Simulation summary

orthorhombic rhenium(IV) oxide (ReO2) [Pbcn] by r2SCAN meta-GGA → centre of gravity of the occupied O p-orbital PDOS -5.88 eV